Within r2SCAN+rVV10, monoclinic IrAsS₄ (C2/m, monoclinic) (300 K) is found to have a frequency below which phonons contribute 50% of κL in 100 nm grains of 92 1/cm and a frequency below which phonons contribute 90% of κL in 100 nm grains of 199 1/cm.
Within r2SCAN+rVV10, tetragonal CuSr₂O₂I₂ (I4/mmm, tetragonal) (600 K) is found to have a frequency below which phonons contribute 50% of κL in 100 nm grains of 57 1/cm and a frequency below which phonons contribute 90% of κL in 100 nm grains of 225 1/cm.
trigonal RhSeF (P3m1, trigonal) (300 K) was studied in r2SCAN+rVV10, where its frequency below which phonons contribute 50% of κL in 100 nm grains equals 90 1/cm and its frequency below which phonons contribute 90% of κL in 100 nm grains equals 141 1/cm.
trigonal ordered GaSe₀.₅S₀.₅ (P3̄m1, trigonal) (600 K) was studied in r2SCAN+rVV10, where its frequency below which phonons contribute 50% of κL in 100 nm grains equals 73 1/cm and its frequency below which phonons contribute 90% of κL in 100 nm grains equals 123 1/cm.
Within r²SCAN, orthorhombic zinc selenate (Cmcm, orthorhombic) (600 K) is found to have a frequency below which phonons contribute 50% of κL in 100 nm grains of 75 1/cm and a frequency below which phonons contribute 90% of κL in 100 nm grains of 264 1/cm.
Ho3CuSiS7 (P63) (at 600 K) was studied in r²SCAN, where its frequency below which phonons contribute 50% of κL in 100 nm grains equals 42 1/cm and its frequency below which phonons contribute 90% of κL in 100 nm grains equals 113 1/cm.
GeS (P63mc) (at 600 K) was studied in r2SCAN+rVV10, where its frequency below which phonons contribute 50% of κL in 100 nm grains equals 72 1/cm and its frequency below which phonons contribute 90% of κL in 100 nm grains equals 116 1/cm.
Within r²SCAN, monoclinic RhMn₄S₈ (C2/m, monoclinic) (600 K) is found to have a frequency below which phonons contribute 50% of κL in 100 nm grains of 68 1/cm and a frequency below which phonons contribute 90% of κL in 100 nm grains of 135 1/cm.
tetragonal zinc thioaluminate (I4̄, tetragonal) (600 K) was studied in r²SCAN, where its frequency below which phonons contribute 50% of κL in 100 nm grains equals 66 1/cm and its frequency below which phonons contribute 90% of κL in 100 nm grains equals 126 1/cm.
rhombohedral ordered Ga₀.₅Al₀.₅BO₃ (R3̄, rhombohedral) (300 K) was studied in r²SCAN, where its frequency below which phonons contribute 50% of κL in 100 nm grains equals 160 1/cm and its frequency below which phonons contribute 90% of κL in 100 nm grains equals 387 1/cm.
Within r²SCAN, trigonal ScBiTeO₆ (P3̄1c, trigonal) (300 K) is found to have a frequency below which phonons contribute 50% of κL in 100 nm grains of 76 1/cm and a frequency below which phonons contribute 90% of κL in 100 nm grains of 350 1/cm.
Within r2SCAN+rVV10, trigonal ScMgRbCl₆ (P3̄1c, trigonal) (300 K) is found to have a frequency below which phonons contribute 50% of κL in 100 nm grains of 36 1/cm and a frequency below which phonons contribute 90% of κL in 100 nm grains of 153 1/cm.
orthorhombic CoNa₂GeO₄ (Pmn2₁, orthorhombic) (600 K) was studied in r2SCAN+U, where its frequency below which phonons contribute 50% of κL in 100 nm grains equals 71 1/cm and its frequency below which phonons contribute 90% of κL in 100 nm grains equals 182 1/cm.
monoclinic FeNiSe₄ (P2₁/c, monoclinic) (300 K) was studied in r²SCAN, where its frequency below which phonons contribute 50% of κL in 100 nm grains equals 102 1/cm and its frequency below which phonons contribute 90% of κL in 100 nm grains equals 169 1/cm.
Within r²SCAN, triclinic CaAsP₂ (P1̄, triclinic) (600 K) is found to have a frequency below which phonons contribute 50% of κL in 100 nm grains of 65 1/cm and a frequency below which phonons contribute 90% of κL in 100 nm grains of 149 1/cm.
Y2MgMnO6 (P21/c) (at 300 K) was studied in r2SCAN+U, where its frequency below which phonons contribute 50% of κL in 100 nm grains equals 90 1/cm and its frequency below which phonons contribute 90% of κL in 100 nm grains equals 289 1/cm.
orthorhombic Zn₂SeO₃F₂ (Pnma, orthorhombic) (600 K) was studied in r²SCAN, where its frequency below which phonons contribute 50% of κL in 100 nm grains equals 59 1/cm and its frequency below which phonons contribute 90% of κL in 100 nm grains equals 384 1/cm.
monoclinic Mn₂MoP₁₂ (C2/c, monoclinic) (300 K) was studied in r²SCAN, where its frequency below which phonons contribute 50% of κL in 100 nm grains equals 143 1/cm and its frequency below which phonons contribute 90% of κL in 100 nm grains equals 250 1/cm.
Within r2SCAN+U, melilite-type MnBa₂Si₂O₇ (300 K) is found to have a frequency below which phonons contribute 50% of κL in 100 nm grains of 52 1/cm and a frequency below which phonons contribute 90% of κL in 100 nm grains of 237 1/cm.
orthorhombic Pd₃Cs₂S₄ (Fmmm, orthorhombic) (300 K) was studied in r2SCAN+rVV10, where its frequency below which phonons contribute 50% of κL in 100 nm grains equals 82 1/cm and its frequency below which phonons contribute 90% of κL in 100 nm grains equals 143 1/cm.
Within r2SCAN+U, tetragonal Mn₂ZnF₆ (P4₂/mnm, tetragonal) (300 K) is found to have a frequency below which phonons contribute 50% of κL in 100 nm grains of 87 1/cm and a frequency below which phonons contribute 90% of κL in 100 nm grains of 207 1/cm.
Na2Te2O7 (Imma) (at 300 K) was studied in r²SCAN, where its frequency below which phonons contribute 50% of κL in 100 nm grains equals 76 1/cm and its frequency below which phonons contribute 90% of κL in 100 nm grains equals 311 1/cm.
tetragonal CrAg₆SiO₈ (I4₁/amd, tetragonal) (300 K) was studied in r²SCAN, where its frequency below which phonons contribute 50% of κL in 100 nm grains equals 41 1/cm and its frequency below which phonons contribute 90% of κL in 100 nm grains equals 280 1/cm.
BiAu3O6 (C2/m) (at 600 K) was studied in r²SCAN, where its frequency below which phonons contribute 50% of κL in 100 nm grains equals 61 1/cm and its frequency below which phonons contribute 90% of κL in 100 nm grains equals 407 1/cm.